Simulation summary

Sc6CuSe2 (P-62m) was studied in DFT (r2SCAN), where its worst-axis ρ_0λ equals 55.1 ×10⁻¹⁶ Ω m² and its spin polarization of the current equals 22 %.
Hf3PtCu2 (P-3m1, #164) was studied in DFT (r2SCAN), where its worst-axis ρ_0λ equals 17.9 ×10⁻¹⁶ Ω m².
Ba4PdAu3 (Pmm2) was studied in DFT (r2SCAN), where its worst-axis ρ_0λ equals 35.6 ×10⁻¹⁶ Ω m².
Zr3V2Ga6 (Pmmn, #59) was studied in DFT (r2SCAN), where its worst-axis ρ_0λ equals 58.5 ×10⁻¹⁶ Ω m².